Crystal & Symmetry & Functional & Remark & Result \\
\hline
IrLa$_4$TeSe$_2$ & #10 & r2SCAN+rVV10 & - & ρλ along the worst axis 50.3 ×10⁻¹⁶ Ω m² \\
MoGdO$_4$Br & #2 & r2SCAN meta-GGA & - & O 2p orbital occupancy per atom 4.7; centroid of the occupied O 2p PDOS (E$_{VBM}$ = 0) -3.73 eV; Br 4p orbital occupancy per atom 5.4; centroid of the occupied Br 4p PDOS (E$_{VBM}$ = 0) -1.33 eV \\
magnesium gallium selenide (MgGa$_2$Se$_4$) & #82 & r2SCAN and r2SCAN+rVV10 & signs depend on the cell's orientation & linear EO (Pockels) coefficient r$_{41}$ -3.01 pm/V; linear EO (Pockels) coefficient r$_{63}$ -2.73 pm/V; linear EO (Pockels) coefficient r$_{13}$ 0.74 pm/V; linear EO (Pockels) coefficient r$_{51}$ 0.50 pm/V \\
Nb2W4Mo3 & P-3m1 & AM05 & - & electronic density of states near the Fermi level (within about 0.2 eV) 0.486 states/eV per atom \\